Calculated properties

Q: What does DFT-r2SCAN give for MnRu3 [Pmmn]?
A: The total magnetic moment per atom is 0.00 μ_B/atom.

Task: estimate the DFT-HSE06 result for Ba2Au7As [P-4m2, #115].
Answer: computed band-gap energy 0.00 eV

Q: What does DFT-r2SCAN give for SrLiAs [P6_3/mmc, #194]?
A: The conduction-band effective mass is 0.43 m0.

Q: What does DFT-HSE06 give for Cs2PtS2 [Immm, #71]?
A: The computed lowest direct band-gap energy E_dir is 2.676 eV, the hole effective mass mh* harmonically averaged over directions is 1.067 m0, the Hill shear modulus is 16.56 GPa, the Young's modulus (Voigt–Reuss–Hill average) is 42.74 GPa, the Hill-averaged Poisson ratio is 0.291 and the longitudinal wave velocity of the polycrystalline aggregate is 3.071 km s⁻¹.

Q: What does r2SCAN+U+rVV10 give for Na6MnBr6Cl2 [Fm-3m, #225]?
A: The largest on-site spin moment (sphere-integrated) is 4.58 μB.

Q: What does DFT-r2SCAN give for the (101) surface of Ca2Al3Si4 [Cmc21] (ending in half a plane of Ca over Si and, on the other side, ending in half a plane of Ca over Ca and Al2Si2)?
A: The mean E_surf is 0.74 J m⁻² and the average isotropic surface stress (positive = tensile) is 1.3 N/m.

Q: What does DFT-r2SCAN give for SrRuIrAs2(103) surface [I-4m2, #119] (Ir termination above As)?
A: The electron work function is 3.92 eV.

Task: estimate the DFT-r2SCAN result for Cu2SbAs [Amm2, #38].
Answer: shear modulus μ 21.8 GPa, E-modulus 59.6 GPa, Poisson's ratio 0.37, mass density 6.99 g/cm3, incompressibility K 73.7 GPa and universal anisotropy factor AU 1.7

Q: What does optB88-vdW give for Tl2BiP2S7 [C2/c, #15]?
A: The computed Eg (direct) is 2.01 eV.

Task: estimate the DFT-HSE06 result for TaNb4Mo [Cmmm, #65].
Answer: average DOS within approximately ±0.2 eV of the Fermi level 0.941 states/eV per atom

Q: What does r2SCAN+rVV10 give for In_W in wolframite-type MgWO4 (1 in 4)?
A: The total spin magnetic moment of the cell is 3 μB and the largest local magnetic moment (spin contribution) is 0.793 μB.

Q: What does r2SCAN+rVV10 shifted to the HSE06 gap give for K2Sc2USe6 [C2/m, #12]?
A: The computed absorption edge offset above Eg is 0.10 eV, the energy at which direct absorption first reaches 10 per micrometre is 3.52 eV, the absorption coefficient at 589 nm from direct transitions is 0.00 per μm and the photovoltaic efficiency limit of a 0.5 μm film from direct optical transitions is 9.4 %.

Task: estimate the r2SCAN+U result for BaTm2NiO5 [Immm, #71].
Answer: DOS effective mass md* of the conduction band 0.73 m0, 300 K effective density of conduction-band states NC 1.6e+19 cm⁻³, splitting between the lowest CB and the next like-spin CB 0.74 eV, hole effective mass mp* 1.6 m0, density of states effective mass of holes 2.6 m0 and 300 K effective density of valence-band states NV 1e+20 cm⁻³

Task: estimate the r2SCAN+rVV10 result for C7H7NS4W [P-1].
Answer: formation energy per atom -0.12 eV/atom

Q: What does DFT-r2SCAN give for A7 Sb (+1.5% biaxial strain in the (10-10) plane)?
A: The minimum optical phonon frequency ω_min at the Γ point (imaginary modes negative) is 110.0 cm⁻¹.

Task: estimate the DFT-r2SCAN result for LiNbO3-type MgTiO3 [R3c] (at 300 K).
Answer: third-order force as a percentage of the second-order force for classical thermal displacements 15, percentage of the inverse lifetime of heat-carrying phonons due to four-phonon collisions 4 and coherences' conductivity κC as a percentage of total lattice thermal conductivity 4

Task: estimate the DFT-HSE06 result for Cl_O in norsethite BaMg(CO3)2 [R-3c, #167] (remark: further charges may be stable).
Answer: transition level ε(1+/1−) measured from the VBM 3.52 eV and transition level ε(1+/1−) measured down from the CBM 2.75 eV

Task: estimate the SCAN result for Sc3CrO6 [R-3].
Answer: formation energy per atom -3.57 eV/atom

Q: What does DFT-r2SCAN give for B2 VMn?
A: The bulk modulus is 89 GPa.

Q: What does DFT-r2SCAN give for Y2RuPt [P4/mmm, #123]?
A: The resistivity–mean free path product along the worst axis is 16.8 ×10⁻¹⁶ Ω m².

Task: estimate the DFT-r2SCAN result for Ta4AlB [P4/mcc, #124].
Answer: reflectivity (450 nm) 51 %, reflectivity (550 nm) 55 %, reflectivity (633 nm) 55 % and reflectivity (650 nm) 55 %

Q: What does DFT-r2SCAN give for Ca3CrN3 [Cmcm, #63]?
A: The shear modulus μ is 55.4 GPa, the E-modulus is 139 GPa, the Poisson's ratio is 0.25, the mass density is 3.30 g/cm3, the incompressibility K is 93.4 GPa and the universal anisotropy factor AU is 0.08.

Task: estimate the DFT-r2SCAN result for DyH2 [Fm-3m].
Answer: average QTAIM atomic volume of Dy 17.0 Å^3 and average QTAIM atomic volume of H 8.9 Å^3

Q: What does rev-vdW-DF2 give for CSi4 [I-4m2, #119]?
A: The computed band-gap energy is 0.00 eV.
Measurements on Si0.8C0.2 (alloy, amorphous) find a band gap of 2.0 eV (film, plasma-deposited from SiH4 and C2H4).

Task: estimate the DFT-r2SCAN result for La5Si3(112) surface [I4/mcm, #140] (2 La termination above La).
Answer: electron work function 2.57 eV

Task: estimate the DFT-r2SCAN result for Rh2ZnAl8 [C2/m, #12].
Answer: average Bader charge of Zn -1.18 e

Task: estimate the DFT-r2SCAN result for Y3Ni6Si2 [Im-3m, #229].
Answer: average Bader charge of Y 1.52 e, average Bader charge of Ni -0.56 e and average Bader charge of Si -0.49 e

Q: What does r2SCAN+rVV10 give for Ba4HfS6 [R-3c, #167]?
A: The me* in the ab plane is 11 m0 and the electron effective mass along [001] is 0.58 m0.

Q: What does DFT-r2SCAN give for Sr2MgPd4P3 [P-4m2]?
A: The magnitude of e²qQ/h at the Mg site is 1.80 MHz and the highest ν_NQR(Mg) is 0.539 MHz.

Q: What does r2SCAN with HSE06 band edges give for Cu_Cd in wurtz-stannite Cu2CdSiS4?
A: The transition level ε(0/1−) measured from the VBM is 0.13 eV and the transition level ε(0/1−) measured down from the CBM is 2.20 eV.

Q: What does DFT-r2SCAN give for DyPtGe [Pnma]?
A: The CIE 1976 lightness is 72, the CIE 1976 a* coordinate is -1, the b* is 6 and the CIELAB chroma C* is 6.

Task: estimate the r2SCAN with HSE06 band edges result for RhIn on β-Ga2O3(001) (remark: this method failed its lab check).
Answer: Schottky barrier to the conduction band 1.27 eV and Schottky barrier to the valence band 2.91 eV